With r2SCAN, we obtain for Al₆Au₂Zn [Immm, No. 71] a bulk modulus of 106 GPa.
With r²SCAN+rVV10, we obtain for LiNO₂·H₂O [P2₁/c, No. 14] a calculated band gap of 3.22 eV.
Calculations on AgNbO₃/BiSc₀.₇₅Al₀.₂₅O₃, strained to SrTiO₃ (001) with a dielectric-dependent hybrid + SOC (remark: this method failed a lab check: barrier for electrons) yield a conduction-band offset (BiSc0.75Al0.25O3 minus AgNbO3) of 1.24 eV.
With HSE06+BSE, we obtain for Br₂H₅N [Imm2, No. 44] (at 2 GPa) an Eb^exc of the direct-exciton ground state of 0.965 eV, an energy of the first bright exciton of 5.068 eV and a n_BSE(589 nm) of 1.881.
Calculations on the (011) surface of V3CoNi2Si3 [P21/c] with r2SCAN yield a surface formation energy of 2.55 J/m^2.
With r²SCAN shifted to the HSE06 gap + SOC, we obtain for Ca2Bi2Se5 [P-3m1] a n⊥c (λ = 589 nm) of 3.77 and an index of refraction along c at a wavelength of 589 nm of 3.65.
Calculations on IPZn₂ [I4̄2d, No. 122] (temperature: 300) with PBEsol yield a lattice thermal conductivity along the most conductive direction at 300 K from the Boltzmann transport equation with PBEsol of 1.81 W/m-K, a directionally averaged isotopically pure lattice thermal conductivity κ_lat at 300 K from the Boltzmann transport equation with the PBEsol functional of 1.71 W/m-K, a relative contribution of four-phonon processes to the scattering of heat-carrying modes at 300 K, from the Boltzmann transport equation with the PBEsol functional of 21.7 %, a MFP above which phonons contribute half of κL at 300 K from the Boltzmann transport equation with PBEsol of 18.1 nm, a phonon thermal conductivity in the a direction at 300 K from the BTE with PBEsol force constants of 1.63 W/m-K and a lattice thermal conductivity along the b axis at 300 K from the Boltzmann transport equation with PBEsol of 1.63 W/m-K.
With PET-OMat-S (machine-learned potential), we obtain for BaPd2Al5 [Immm] (remark: without LO-TO splitting) a top zone-centre optical mode of 409 cm⁻¹.
With HSE06 + SOC, we obtain for p-type transport in O₂Sc₂Se [P6₃/mmc, No. 194] a (PF/τ)_max (600 K, abs(S) ≥ 100 μV/K) of 14 ×10¹⁰ W/(m K² s) and a (PF/τ)_max (900 K, abs(S) ≥ 100 μV/K) of 30 ×10¹⁰ W/(m K² s).
Calculations on βII-Li₂MnO₄Si with r²SCAN+U yield an RMS atomic displacement (Si, a axis, 298 K) of 0.065 Å, an RMS atomic displacement (Si, b axis, 298 K) of 0.071 Å, a root-mean-square displacement of silicon along the c axis at 298 K of 0.071 Å, an RMS atomic displacement (O, a axis, 298 K) of 0.082 Å, an RMS atomic displacement (O, b axis, 298 K) of 0.085 Å and a root-mean-square displacement of oxygen along the c axis at 298 K of 0.087 Å.
Calculations on BLaO₅Si stillwellite [P3₁, No. 144] (at 600 K) with r2SCAN yield a cubic anharmonicity of the forces at classical thermal amplitudes as a percentage of the harmonic term of 18, a four-phonon share of heat-carrying phonon scattering in per cent of 11 and a percentage contribution of tunneling to thermal conductivity of 29.
Calculations on SrPdSb2 [Cmcm] with r²SCAN+rVV10 yield an ε″ (interband, 0.5 eV) of 63, an ε″ (interband, 0.75 eV) of 36, an ε″ (interband, 1 eV) of 18, an ε″ (interband, 1.25 eV) of 14, an ε″ (interband, 1.5 eV) of 12 and an ε″ (interband, 2 eV) of 10.
Calculations on FrHgPuSe₃ [Cmcm, No. 63] with r²SCAN+rVV10 yield a valence band effective density of states Nv at 300 K of 2.6e+19 per cm³, an energy separation to the next valence band of the same spin of 0.05 eV and an energy spacing ΔE between the α- and β-spin valence-band tops of 1.17 eV.
With r²SCAN with HSE06 band edges, we obtain for a vanadium atom occupying a magnesium lattice site in AsMg₂P₃Si₂ [C2, No. 5] (in the growth that favours it most) a defect formation energy at the valence band maximum (q = +2) of 0.76 eV, a defect formation energy at the valence band maximum (q = +1) of 0.49 eV, a defect formation energy at the valence band maximum (q = 0) of 1.47 eV and a defect formation energy at the valence band maximum (q = -1) of 3.56 eV.
Calculations on C₇H₇BrSe [Pna2₁, No. 33] with r²SCAN+rVV10 yield a density of states effective mass for electrons of 3.8 m_0, an effective conduction band density of states (300 K) of 1.9e+20 per cm³, an energy difference between the first and second conduction bands of 0.00 eV, a hole effective mass of 6.2 m_0, a hole DOS mass mdh of 7.8 m_0 and a valence band effective density of states Nv at 300 K of 5.4e+20 per cm³.
Calculations on n-type carriers in NbSbSi [P4/nmm, No. 129] with HSE06 + SOC yield a Seebeck coefficient α for a doping density of 1e+18/cm³ at 300 K of -9 μV K⁻¹, a Seebeck coefficient α for a doping density of 1e+19/cm³ at 300 K of -9 μV K⁻¹ and a Seebeck coefficient α for a doping density of 1e+20/cm³ at 300 K of -9 μV K⁻¹.
With r²SCAN+rVV10, we obtain for AlC₃Y₃ [Pmma, No. 51] a R(450 nm) of 40 %, a R(550 nm) of 41 %, a R(633 nm) of 40 % and a R(650 nm) of 40 %.
Calculations on Ac₂Al₄Au₃Ge [P4̄m2, No. 115] with r2SCAN yield an ε″ (interband, 3 eV) of 16 and an ε″ (interband, 5 eV) of 6.2.
With r2SCAN, we obtain for CoHf₃Ni₂ [P4/mmm, No. 123] an ε″ (interband, 3 eV) of 14 and an ε″ (interband, 5 eV) of 13.
Calculations on Pd₃SnY₄ [Pmm2, No. 25] with r2SCAN yield a volume per atom of 23.7 Å³ per atom.
Calculations on C₄N₂TiV₅ [C2, No. 5] with PBEsol (remark: doubtful: it relaxed to a cell whose proportions differ from the given one's by over 8%) yield a formation energy from the elements of -0.84 eV/atom.
Calculations on B₄HoV [Pbam, No. 55] with PBEsol+DMFT at 600 K with a fixed double counting (remark: 4f levels left out) yield a magnetic-ion contribution to the states at the poorer edge of the DMFT gap (0 if there is no gap or a wide band sets it) of 0.00 %.
Calculations on CSe₂ [P4₂/mnm, No. 136] (+1.5% shear strain between [110] and [001]) with HSE06+D3 yield a calculated band gap of 3.26 eV.
With r²SCAN+rVV10 shifted to the HSE06 gap, we obtain for C₁₄H₁₉NO₃ [P2₁, No. 4] a long-wavelength index of refraction of 1.66, an electronic dielectric constant of 2.75, a n(589 nm) of 1.68, a birefringence in the long-wavelength limit of 0.123, a birefringence (λ = 589 nm) of 0.141 and a Vd of 36.